First-principles data

Calculations on the C(0001) (P63/mmc)/NaInSe2(10-14) (R-3m) interface with r2SCAN+rVV10 (remark: this method failed a lab check: work of separation) yield an ideal work of separation (W_sep) of 0.278 J/m^2. Calculations on Ca2GePt (space group P21/m) with r2SCAN yield an unscreened Drude plasma frequency ħω_p of 2.53 eV, a lowest principal unscreened plasma frequency of 1.05 eV, a lowest-energy plasmon of 11.76 eV, a plasmonic figure of merit −ε′/ε″ at 633 nm of 0.10, a solar absorptance of an opaque sample of 52 % and a visible light transmittance of a 10 nm film of 45 %.